Calculated properties

Compound & Symmetry & Functional & Remark & Result \\
\hline
rock-salt CaS & Fm-3m & DFT-PBE & - & conventional cell volume 186.2 Å³; number of atoms in the cell 8 \\
MgGaAlTe4 & I-4 & hybrid DFT (HSE06) & - & conventional cell volume 457.8 Å³; number of atoms in the cell 14; volume per atom 32.70 Å³ \\
monoclinic RuCoNi$_2$B$_4$ & #6 & DFT-PBE & - & conventional cell volume (Z = 1) 67.76 Å³ \\
Mg2Al4Te3S5 & P1 & DFT (r2SCAN) & - & conventional cell volume 365.4 Å³; number of atoms in the cell 14 \\
orthorhombic MoWAl$_4$ & #65 & PET-MAD-S 1.6 (machine-learned potential) & - & conventional cell volume 180.3 Å³; number of formula units Z 2; volume per atom 15.03 Å³ \\
Zr4CuAuSe8 & F-43m & MACE-MPA-0 (machine-learned potential) & - & conventional cell volume 1374 Å³; number of formula units Z 4; volume per atom 24.54 Å³ \\
orthorhombic Sc$_4$N$_2$Te$_3$ & #62 & DFT (r2SCAN) & - & conventional cell volume (Z = 4) 816.1 Å³ \\
tetragonal Cu$_3$Ga$_3$SiSe$_8$ & #81 & hybrid DFT (HSE06) & - & conventional cell volume 341.5 Å³; number of atoms in the cell 15 \\
orthorhombic TeSO$_4$ & #46 & DFT-PBEsol & - & conventional cell volume (24 atoms) 354.7 Å³ \\
MoSi2-type AlAu$_2$ & - & CHGNet 0.3.0 (machine-learned potential) & doubtful: it relaxed to a cell whose proportions differ from the given one's by over 8% & conventional cell volume 104.8 Å³; number of formula units Z 2 \\
tetragonal GeO$_2$ (germanium dioxide) & #141 & rigid-ion Morse (force field) & - & conventional cell volume (Z = 4) 122.3 Å³; volume per atom 10.19 Å³ \\
cubic Mn$_6$IrGe & #225 & DFT (r2SCAN) & - & conventional cell volume (32 atoms) 453.1 Å³; volume per atom 14.16 Å³ \\
tetragonal CaC$_2$ (calcium carbide) & #139 & RPBE & - & conventional cell volume 101.3 Å³; number of formula units Z 2; volume per atom 16.88 Å³ \\
MgMn2O3 & Immm & r²SCAN+rVV10 & not the ground state & conventional cell volume 124.5 Å³; number of formula units Z 2; volume per atom 10.38 Å³ \\
trigonal ordered Ge$_{0.5}$Si$_2$Sn$_{0.5}$C$_2$ & #156 & GFN1-xTB (tight binding) & - & conventional cell volume (10 atoms) 136.1 Å³ \\
spinel Dy$_2$CdS$_4$ & - & DFT (r2SCAN) & - & conventional cell volume 1417 Å³; number of atoms in the cell 56; volume per atom 25.30 Å³ \\
Na4LiAgAl2F12 & R3 & DFT (r2SCAN) & - & conventional cell volume (hexagonal axes, Z = 3) 684.0 Å³; volume per atom 11.40 Å³ \\
trigonal MgBe$_2$N$_2$ & #164 & DFT (r2SCAN) & - & conventional cell volume 37.85 Å³; number of atoms in the cell 5 \\
trigonal Sr$_2$PtSn$_6$ & #164 & DFT (r2SCAN) & - & conventional cell volume 241.7 Å³; number of formula units Z 1 \\
NaSi2N3 & Cmc21 & DFT-PBEsol & - & conventional cell volume (Z = 4) 255.0 Å³; volume per atom 10.63 Å³ \\
monoclinic MgCl$_2$·2H$_2$O & #12 & r²SCAN+rVV10 & - & conventional cell volume 218.7 Å³; number of formula units Z 2; volume per atom 12.15 Å³ \\
AlGaN2 & P3m1 & DFT-PBEsol & - & conventional cell volume (4 atoms) 43.68 Å³ \\
NbWN2I2 & Cm & PBE+D3(BJ) & - & conventional cell volume (12 atoms) 216.8 Å³ \\
hexagonal Pd$_2$Al & #194 & DFT (r2SCAN) & - & conventional cell volume 86.96 Å³; number of formula units Z 2 \\
A15 V$_3$Sn & - & DFT-PBEsol & - & conventional cell volume (8 atoms) 118.2 Å³ \\
B1 rubidium fluoride & - & r²SCAN+rVV10 & - & conventional cell volume 174.5 Å³; number of formula units Z 4; volume per atom 21.81 Å³ \\
rhombohedral Rh$_3$Te$_8$ & #148 & r²SCAN+rVV10 & - & conventional cell volume (hexagonal axes, 33 atoms) 808.8 Å³ \\
orthorhombic Bi$_2$TeS$_5$ & #59 & r²SCAN+rVV10 & - & conventional cell volume 435.0 Å³; number of formula units Z 2 \\
tetragonal ZnFeI$_4$ & #82 & r²SCAN+U+rVV10 & - & conventional cell volume 441.5 Å³; number of formula units Z 2; volume per atom 36.79 Å³ \\
Ag6AlBi & Pmm2, No. 25 & DFT-PBE & - & conventional cell volume (Z = 1) 154.3 Å³ \\
tetragonal Ru$_4$FeAl$_5$ & #123 & DFT (r2SCAN) & doubtful & conventional cell volume (10 atoms) 132.0 Å³; volume per atom 13.20 Å³ \\
cubic TlPaO$_3$ & #221 & HSEsol & - & conventional cell volume 81.40 Å³; number of formula units Z 1 \\